BiSb(PO4)2 (Pm) by DFT-r2SCAN -> highest vibration at Γ, without the longitudinal shift 1101 cm⁻¹, scattering efficiency of the strongest Raman line between 120 and 400 cm⁻¹ 123.3 10⁻⁹ per cm and steradian, scattering efficiency of all the Raman lines between 120 and 400 cm⁻¹, longitudinal ones aside 346.1 10⁻⁹ per cm and steradian, share of the strongest Raman line between 120 and 400 cm⁻¹ in the spectrum's area 19 %
Li9Y (P4/nmm) by DFT-r2SCAN -> highest vibration at Γ, without the longitudinal shift 338 cm⁻¹, lowest optical vibration 29 cm⁻¹, frequency of Y in step with its own copies 94 cm⁻¹
Cs2TiO3 (Cmcm) by DFT-r2SCAN -> highest vibration at Γ, without the longitudinal shift 843 cm⁻¹, strongest Raman line between 120 and 400 cm⁻¹ 196 cm⁻¹, scattering efficiency of the strongest Raman line between 120 and 400 cm⁻¹ 81.0 10⁻⁹ per cm and steradian, scattering efficiency of all the Raman lines between 120 and 400 cm⁻¹, longitudinal ones aside 181.7 10⁻⁹ per cm and steradian, share of the strongest Raman line between 120 and 400 cm⁻¹ in the spectrum's area 20 %
B3La2N3 (P-62m, No. 189) by DFT-r2SCAN -> highest vibration at Γ, without the longitudinal shift 1356 cm⁻¹, lowest optical vibration -681 cm⁻¹
HfZrRu2H6 (Amm2) by DFT-r2SCAN -> highest vibration at Γ, without the longitudinal shift 1761 cm⁻¹, lowest optical vibration 99 cm⁻¹, frequency of H in step with its own copies 1143 cm⁻¹
Cs2PdF5 (P4/mmm) by DFT-r2SCAN -> highest vibration at Γ, without the longitudinal shift 526 cm⁻¹
FH2LiSr (P4mm, No. 99) by DFT-r2SCAN -> highest vibration at Γ, without the longitudinal shift 1194 cm⁻¹, frequency of the strongest infrared line 626 cm⁻¹, share of the strongest infrared line in the strength of all 50 %, strength of the strongest infrared line 3040 km/mol per formula unit, strength per volume of all the infrared lines 109.40 km/mol per Å³
Cu2P2Sr (I4/mmm, No. 139) by DFT-r2SCAN -> highest vibration at Γ, without the longitudinal shift 301 cm⁻¹, lowest optical vibration -41 cm⁻¹